formula  symmetry  functional  result
Sr4Bi2S  #139  r2SCAN+rVV10  electric field gradient Vzz at Bi -27.7 ×10²¹ V/m²; asymmetry parameter of the electric field gradient at Bi 0.00; Bi quadrupolar coupling magnitude 282 MHz; highest nuclear quadrupole resonance frequency of bismuth 47.0 MHz; electric field gradient Vzz at S 4.62 ×10²¹ V/m²; asymmetry parameter of the electric field gradient at S 0.00
Ti6Fe5Ru  Immm  r2SCAN  electric field gradient Vzz at Ru 0.60 ×10²¹ V/m²; asymmetry parameter of the electric field gradient at Ru 0.60; Ru quadrupolar coupling magnitude 6.64 MHz; highest nuclear quadrupole resonance frequency of ruthenium 1.88 MHz
Bi2MnPdO6  #146  r2SCAN+U  electric field gradient Vzz at Mn 0.88 ×10²¹ V/m²; asymmetry parameter of the electric field gradient at Mn 0.00; Mn quadrupolar coupling magnitude 7.01 MHz; highest nuclear quadrupole resonance frequency of manganese 2.10 MHz
NaAlTeS  Cc  r2SCAN+rVV10  electric field gradient Vzz at Na 0.74 ×10²¹ V/m²; asymmetry parameter of the electric field gradient at Na 0.74; Na quadrupolar coupling magnitude 1.87 MHz; highest nuclear quadrupole resonance frequency of sodium 1.02 MHz; electric field gradient Vzz at Al 1.63 ×10²¹ V/m²; asymmetry parameter of the electric field gradient at Al 0.16
KSb2O4(PO4)  #15  r2SCAN  electric field gradient Vzz at K 2.52 ×10²¹ V/m²; asymmetry parameter of the electric field gradient at K 0.70; K quadrupolar coupling magnitude 3.67 MHz; highest nuclear quadrupole resonance frequency of potassium 1.98 MHz; electric field gradient Vzz at P 1.12 ×10²¹ V/m²; asymmetry parameter of the electric field gradient at P 0.95
KAuH  #12  r2SCAN  electric field gradient Vzz at K 1.91 ×10²¹ V/m²; asymmetry parameter of the electric field gradient at K 0.02; K quadrupolar coupling magnitude 2.79 MHz; highest nuclear quadrupole resonance frequency of potassium 1.40 MHz; electric field gradient Vzz at H 0.93 ×10²¹ V/m²; asymmetry parameter of the electric field gradient at H 0.01
Ba2FeScO5  #36  r2SCAN+U  electric field gradient Vzz at Fe 6.12 ×10²¹ V/m²; asymmetry parameter of the electric field gradient at Fe 0.22; electric field gradient Vzz at Sc 3.95 ×10²¹ V/m²; asymmetry parameter of the electric field gradient at Sc 0.04; Sc quadrupolar coupling magnitude 21.0 MHz; highest nuclear quadrupole resonance frequency of scandium 4.50 MHz
CaRhGa2  #62  r2SCAN  electric field gradient Vzz at Ga 10.5 ×10²¹ V/m²; asymmetry parameter of the electric field gradient at Ga 0.61; Ga quadrupolar coupling magnitude 43.4 MHz; highest nuclear quadrupole resonance frequency of gallium 23.0 MHz
YPd8Ag2  #12  r2SCAN  electric field gradient Vzz at Y 0.96 ×10²¹ V/m²; asymmetry parameter of the electric field gradient at Y 0.42; electric field gradient Vzz at Ag -0.87 ×10²¹ V/m²; asymmetry parameter of the electric field gradient at Ag 0.32
Sc4BSe3  #65  r2SCAN  electric field gradient Vzz at B -0.13 ×10²¹ V/m²; asymmetry parameter of the electric field gradient at B 0.55; B quadrupolar coupling magnitude 0.124 MHz; highest nuclear quadrupole resonance frequency of boron 0.065 MHz
ordered RaTe0.2S0.8  #12  r2SCAN+rVV10  electric field gradient Vzz at Te 3.12 ×10²¹ V/m²; asymmetry parameter of the electric field gradient at Te 0.58
NbVIrPt  #47  r2SCAN  electric field gradient Vzz at Nb -2.03 ×10²¹ V/m²; asymmetry parameter of the electric field gradient at Nb 0.80; Nb quadrupolar coupling magnitude 15.7 MHz; highest nuclear quadrupole resonance frequency of niobium 2.47 MHz